{"formula": "SnTa3S8", "sg": "#44", "xc": "PBE+D3(BJ)", "cell volume [Å³]": 469.3, "number of atoms in the cell": 24}
{"formula": "AlYMgSi2", "sg": "#156", "xc": "r²SCAN+SOC", "unit cell volume (5 atoms) [Å³]": 106.5}
{"formula": "Al2CoTi", "sg": "#160", "xc": "r2SCAN", "unit-cell volume (hexagonal axes, Z = 3) [Å³]": 175.0}
{"formula": "SnGe", "sg": "C2/m", "xc": "PET-MAD-S 1.6 (machine-learned potential)", "cell volume V [Å³]": 463.3, "number of formula units Z": 8}
{"formula": "Pd2O5S", "sg": "#64", "xc": "r²SCAN+rVV10", "unit cell volume (64 atoms) [Å³]": 924.2}
{"formula": "SiGe7", "sg": "#215", "xc": "GFN1-xTB (tight binding)", "unit cell volume [Å³]": 192.2, "number of formula units Z": 1}
{"formula": "InSc2Y2N5", "sg": "#44", "xc": "r2SCAN", "volume of the conventional unit cell (20 atoms) [Å³]": 260.2, "volume per atom [Å³]": 13.01}
{"formula": "Ge6STe5", "sg": "C2/m", "xc": "PBEsol", "cell volume (24 atoms) [Å³]": 586.0}